Computed values

Crystal & Space group & System & Functional & Remark & Result \\
\hline
rhombohedral TaYBa$_2$S$_6$ & R-3m & - & r2SCAN with spin–orbit coupling & - & valence-band spin-splitting energy 0.00 meV; valence-band spin-splitting coefficient α 0.00 eV Å; conduction-band spin splitting 0.00 meV; conduction-band spin-splitting coefficient α 0.00 eV Å \\
RhZn2Ga & P63/mmc & - & r2SCAN & - & L* (CIELAB colour) 72; a* (CIELAB colour) 5; CIELAB b* -3; CIELAB chroma C* 6 \\
tetragonal InHg$_3$Ba$_4$ & I4/mmm & - & r2SCAN & - & density of states at the Fermi energy 0.71 per eV per atom \\
hexagonal SnZnCa & P6$_3$mc & (0001) surface plane, top layer Zn, then Sn & r2SCAN & - & work function Φ 4.4 eV \\
amorphous silicon lanthanum titanium oxynitride (La/(Si+La+Ti) = 0.32, Ti/(Si+La+Ti) = 0.05, N/(N+O) = 0.35) & - & - & HSE06 & a learned potential made the glass & computed E$_{gap}$ (incl. tail states) 3.896 eV \\
rhombohedral Mo$_2$V$_2$O$_{11}$ & R-3m & - & r2SCAN+U & - & volume 14 Å^3/atom \\
tetragonal BiIrMg$_2$ & P4/mmm & - & r2SCAN & - & intraband plasma frequency 7.23 eV; r.m.s. Fermi speed 11.2 ×10⁵ m/s; ρλ 11.6 ×10⁻¹⁶ Ω m²; ω$_p$,min 5.30 eV; max. plasma freq. 8.03 eV; ρλ product along the best axis 10.2 ×10⁻¹⁶ Ω m² \\
bixbyite In$_2$O$_3$ & - & zinc–fluorine defect pair (Zn$_{In}$–F$_{i}$) & PBE0 & Zn_In–F_i(+1) can rearrange into a lower defect; Zn_In–F_i can rearrange into a lower defect; the host may rearrange around Zn_In(+1); F_i can rearrange into a lower defect & binding energy E$_b$ (Zn$_{In}$ (q = +1) + F$_{i}$ (q = 0) → (Zn$_{In}$-F$_{i}$) (q = +1), positive means attraction) 0.26 eV \\
trigonal Ge$_3$STe$_5$ & P3m1 & - & HSE06 & doubtful: it includes the strain energy of another functional's geometry & formation energy 0.2 eV/atom \\
monoclinic ErNdK$_2$Te$_4$ & P2/m & - & r2SCAN+rVV10 shifted to the HSE06 gap & 4f levels left out & computed blueshift of the absorption onset from the bandgap 0.79 eV; lowest photon energy with direct absorption coefficient α$_{dir}$ ≥ 10 μm⁻¹ 2.83 eV; optical absorption coefficient for vertical transitions at a wavelength of 589 nm 0.16 per μm; ideal solar cell efficiency for a 0.5 μm thick absorber with direct absorption only 10.5 % \\
quartz (SiO$_2$) & P3$_2$21 & phosphorus–vacancy defect pair (PSi–VO) & HSE06 & P_Si–v_O(+3) may not be converged & binding energy E$_b$ (P$_{Si}$ (q = +1) + V$_{O}$ (q = +2) → (P$_{Si}$-V$_{O}$) (q = +3), positive means attraction) -2.20 eV \\
hexagonal Cu$_2$Yb & P6$_3$/mmc & - & r2SCAN & - & Im ε$_{inter}$ at ħω = 0.5 eV 130; Im ε$_{inter}$ at ħω = 0.75 eV 85; Im ε$_{inter}$ at ħω = 1 eV 50; Im ε$_{inter}$ at ħω = 1.25 eV 31; Im ε$_{inter}$ at ħω = 1.5 eV 22; Im ε$_{inter}$ at ħω = 2 eV 13 \\
monoclinic MgCu$_2$SiTeSe$_3$ & Cm & silicon vacancy (VSi) & r2SCAN with HSE06 band edges & - & no. of unpaired electrons for defect charge +2 0.00; no. of unpaired electrons for defect charge 0 0.00; no. of unpaired electrons for defect charge -1 1; no. of unpaired electrons for defect charge -2 2; no. of unpaired electrons for defect charge -3 1 \\
rhombohedral Mn$_3$Mg$_2$O$_8$ & R-3m & - & r2SCAN+U and HSE06 & - & ω$_{LO}$,max 739 1/cm \\
Ca2Au6Si & Fm-3m & - & r2SCAN & - & volume 20 Å^3/atom \\
cubic PtRuMnHf & F-43m & - & r2SCAN & - & N(E$_F$) with SOC 0.20 per eV per atom; binding energy per atom relative to free atoms (SOC included) 5.85 eV/atom \\
rhombohedral Rh$_4$CaO$_8$ & R-3m & - & r2SCAN & - & reflectivity at 450 nm 27 %; reflectivity at 550 nm 21 %; reflectivity at 633 nm 16 %; reflectivity at 650 nm 15 % \\
cubic Co$_6$Zr$_2$C & Fm-3m & - & r2SCAN & - & formation energy -0.2 eV/atom \\
orthorhombic BeGd$_2$CaO$_5$ & Pna2$_1$ & - & r2SCAN & - & crystal density 7.10 g/cm^3; ΔE vs. competing phases 8 meV per atom; cohesive energy of the solid 6.56 eV/atom \\
monoclinic Pt$_2$Pd$_6$Ni & C2/m & - & r2SCAN & - & net spin moment 0.4 μB per atom \\
monoclinic Cu$_2$Pd$_7$Fe$_2$ & C2/m & - & r2SCAN with spin–orbit coupling & - & Cu orbital moment for magnetization along the b axis 0.004 μ_B \\
La8RhZn2 & C2/m & - & r2SCAN & - & average Bader volume per La atom 29.9 Å^3; average Bader volume per Rh atom 33.2 Å^3; average Bader volume per Zn atom 31.1 Å^3 \\
tetragonal PbPdMg$_5$ & P4/mmm & - & r2SCAN & - & reflectivity at 450 nm 73 %; reflectivity at 550 nm 71 %; reflectivity at 633 nm 70 %; reflectivity at 650 nm 69 % \\
trigonal In$_2$Bi$_2$Se$_5$ & P-3m1 & - & r2SCAN+rVV10 & - & small-sphere absorption in water over the 400–700 nm range 9.4 μm²/μm³; small-sphere absorption in water over the 700–1350 nm range 3.1 μm²/μm³ \\
rhombohedral PuPa$_3$Cs$_2$O$_{12}$ & R-3m & - & r2SCAN & - & size of the spin moment per plutonium atom with spin-orbit interaction included 1.08 μ_B \\
rhombohedral LaTlS$_2$ & R-3m & - & a fit to the RPA's screening (on r2SCAN's bands) & - & screening parameter μ 1.23 Å⁻¹ \\
C10H7NO2 & P-1 & - & r2SCAN+rVV10 & - & electron band mass 5.90 m_e \\
alpha-Cu$_2$P$_2$O$_7$ & - & (001) surface plane, top layer Cu, then 2 O, from the bulk band edges & r2SCAN & - & surface electron affinity (EA) 5.5 eV \\
cubic CaF$_2$(110) on top of monoclinic La$_2$Si$_2$O$_7$(011) & - & - & r2SCAN+rVV10 & - & work of separation W$_{sep}$ 1.33 J/m2; d$_{min}$ (film–substrate) 2.24 Å; interfacial dipole 0.726 eV \\
monoclinic IrCr$_9$ & C2/m & - & PBEsol & doubtful & average distance from the Cr site to its first coordination shell 2.594 Å \\
amorphous Sb$_{0.5}$Se$_{0.39}$As$_{0.11}$ & - & - & r2SCAN+rVV10 & a learned potential made the glass & phonon heat capacity C$_v$(100 K) in the harmonic approximation 0.194 J/g·K; phonon heat capacity C$_v$(150 K) in the harmonic approximation 0.221 J/g·K; phonon heat capacity C$_v$(200 K) in the harmonic approximation 0.233 J/g·K; phonon heat capacity C$_v$(250 K) in the harmonic approximation 0.238 J/g·K; phonon heat capacity C$_v$(300 K) in the harmonic approximation 0.242 J/g·K; phonon heat capacity C$_v$(400 K) in the harmonic approximation 0.245 J/g·K \\
monoclinic AlAu$_2$Cu$_6$ & C2/m & - & r2SCAN & - & principal component of the electric field gradient at the aluminum site 0.66 ×10²¹ V/m²; η$_Q$(Al) 0.48; magnitude of the Al quadrupole coupling constant 2.33 MHz; frequency of the uppermost Al NQR line 0.670 MHz \\